Calculated properties

formula	space group	case	method	onset of strong absorption (10 per μm) [eV]	reflectance at 589 nm [%]	refractive index at 589 nm	extinction coefficient at 589 nm	refractive index at 193 nm	extinction coefficient at 193 nm	expt.
Zn3CrO6	R3	-	mBJ	1.316	27.08	2.702	1.057	1.375	0.848	-
Ge2SSeTe2	P2	on the lattice of Sn2SSeTe2	HSE	1.400	50.39	4.218	2.604	1.540	1.927	-
InAl2GaAs2P2	Cm	-	HSE	3.176	27.64	3.216	0.040	1.836	2.906	-
PbSiO3 (lead metasilicate)	Pmmn	on the lattice of PbCO3	r2SCAN+rVV10	4.237	15.04	2.267	0.000	2.401	1.298	unstrained PbSiO3 (monoclinic): refractive index = 1.961 (at 589 nm, anisotropic crystal)